Calculated properties

HSE06 hybrid DFT run on NiFe3Cr2(PO4)6 (space group P1, #1) finished: sizes of the largest moments within atomic spheres (Fe) = 4.00 μB, sizes of the largest moments within atomic spheres (Cr) = 2.53 μB, sizes of the largest moments within atomic spheres (Ni) = 2.11 μB, sizes of the largest moments within atomic spheres (O) = 0.23 μB
r2SCAN meta-GGA run on yttrium scandium arsenide (Y2ScAs3) (space group I4/mmm, #139) finished: bulk modulus = 83 GPa
r2SCAN meta-GGA run on lanthanum cobalt zinc nitride (La2CoZnN) (space group P4/mmm, #123) finished: magnetisation = 0.19 T, spin polarisation at Fermi level = -11 %
r2SCAN meta-GGA run on hemimorphite (Zn4Si2O7(OH)2·H2O) (remark: signs depend on the cell's orientation) finished: ions' part of the Pockels coefficient (r13) = -0.75 pm/V, ions' part of the Pockels coefficient (r33) = -0.29 pm/V, ions' part of the Pockels coefficient (r42) = 0.40 pm/V, ions' part of the Pockels coefficient (r51) = -0.46 pm/V, ions' part of the Pockels coefficient (r23) = -0.08 pm/V
r2SCAN with spin–orbit coupling run on sodium thallium molybdenum bromide (NaTlMoBr6) (space group P-31c, #163) finished: magnetic anisotropy constant = 0.053 MJ/m³, magnetic anisotropy energy = 0.089 meV per magnetic atom
r2SCAN+rVV10 run on InGaO3(11-20) on a SiSe2(010) substrate finished: work of separation = 0.39 J/m², shortest distance across = 2.88 Å, interface dipole = 0.68 eV
r2SCAN meta-GGA run on copper manganese hafnium sulfide (CuMnHfS4) (space group Imma, #74) finished: net magnetic moment = 0.00 μB/atom
HSE06 hybrid DFT run on Magnéli phase Ti5O9 finished: sizes of the largest moments within atomic spheres (Ti) = 0.64 μB
r2SCAN+rVV10 run on C10H12BrNO4 (space group P-1, #2) finished: formation energy = -0.20 eV/atom
r2SCAN meta-GGA run on CaMn2GeN4 (space group P3_121, #152) finished: formation energy = -0.55 eV/atom
r2SCAN+rVV10 with HSE06 band edges run on Pm-3m Sc3InN(100) on Fm-3m MgO(100) (remark: this method failed a lab check: a barrier's change between two metals on one substrate) finished: electron barrier = 2.17 eV, hole barrier = 4.53 eV
HSE06 hybrid DFT run on Cs4H2ClF (space group Imma, #74) finished: calculated band gap = 4.24 eV
DFT-LDA run on cesium thallium iodide (CsTl2I3) (space group P-3m1, #164), in the CsK2I3 lattice finished: calculated smallest direct gap = 2.278 eV
r2SCAN+U run on potassium lead cerium bromide (KPb2CeBr8) (space group P2/m, #10) finished: distance to the next valence band of its spin = 0.74 eV, distance to the valence top of the other spin = 0.75 eV
r2SCAN meta-GGA run on V3Co5 (space group Cmmm) finished: net magnetic moment = 0.58 μB/atom
r2SCAN shifted to the HSE06 gap run on PmO(OH) (space group P21/m) finished: refractive index at long wavelengths = 1.86, electronic permittivity = 3.45, refractive index at 589 nm = 1.89, birefringence at long wavelengths = 0.055, birefringence at 589 nm = 0.057, Abbe number = 45
r2SCAN meta-GGA run on barium magnesium silicide (BaMg2Si2) (space group I4/mmm, #139), (001) slab, half a layer of Ba termination above Si finished: surface energy = 0.83 J/m2
HSE06 hybrid DFT run on CaCl2-type platinum(IV) oxide, (010) slab, O termination above Pt, from the bulk band edges finished: surface electron affinity = 6.22 eV
HSE06 hybrid DFT run on CsLaTe2 (space group R3m) finished: calculated band gap = 2.36 eV
r2SCAN+U run on calcium manganese rhodium oxide (Ca2MnRhO6) (space group P2_1/m, #11), at 300 kelvin finished: lattice thermal conductivity = 7.0 W/(m K), isotopically pure lattice thermal conductivity = 7.1 W/(m K), lattice thermal conductivity in 100 nm grains = 5.1 W/(m K), lattice thermal diffusivity = 2.3 mm²/s, isochoric heat capacity = 3.00 MJ/(m³ K), heat capacity weighted anharmonic linewidth percent of frequency = 1.7
AM05 run on molybdenum titanium zirconium nitride (MoTi5ZrN7) (space group R3m, #160) finished: density of states within about 0.4 eV of the Fermi level = 0.432 states/eV per atom
r2SCAN meta-GGA run on SrAuSn2 (space group P21/m) finished: volume = 27.5 Å³/atom
HSE06 hybrid DFT run on scandium aluminum gallium nitride (Sc2AlGaN4) (space group Pm, #6), 2:2 superlattice finished: calculated band gap = 3.83 eV
DFT (PBEsol) run on intermetallic Mo2Ru4AgAl (space group R-3m, #166), [0001] axis strained uniaxially by -2.4% finished: volume = 14.1 Å³/atom
r2SCAN+rVV10 run on scandium zirconium antimonide (Sc5ZrSb6) (space group C2/m, #12) finished: resistivity times mean free path along worst axis = 31.7 ×10⁻¹⁶ Ω m²
r2SCAN meta-GGA run on intermetallic CoPd4 (space group I4/mmm, #139) finished: density = 11.31 g/cm³, energy above competing phases = 6 meV/atom, cohesive energy = 4.24 eV/atom, states at Fermi level = 0.93 per eV per atom
r2SCAN meta-GGA run on intermetallic Ti5RhPd4 (space group P4/mmm, #123) finished: net magnetic moment = 0.00 μB/atom
r2SCAN meta-GGA run on lanthanum rhodium palladium antimonide (La2Rh3PdSb4) (space group P-4m2, #115) finished: nearest neighbours (Rh–Sb) = 2.60 Å, nearest neighbours (Pd–Sb) = 2.68 Å, nearest neighbours (La–Rh) = 3.44 Å
r2SCANh run on monoclinic cupric fluoride (space group P2_1/c, #14) (remark: in its own antiferromagnetic order) finished: net magnetic moment = 0.00 μB/atom
DD-RSH-CAM run on wurtzite AlN (space group P63mc), Na on Al's site finished: emission width at 300 K (electron capture at charge -1) = 0.65 eV
r2SCAN meta-GGA run on Cd5ZnS2Te4 (space group Cm, #8) finished: volume = 30.5 Å³/atom
r2SCAN meta-GGA run on Ti9Nb4Al11 (space group Cmmm) finished: Curie Weiss temperature = 163 K